* InGaAl2P3Sb (No. 8): PET-OMat-S (machine-learned potential) volume 24.2 Å³/atom
* MnFe2Rh (I4/mmm): PBEsol (remark: doubtful: the run may have ended in a false, metastable or unconverged electronic or spin state) volume 11.0 Å³/atom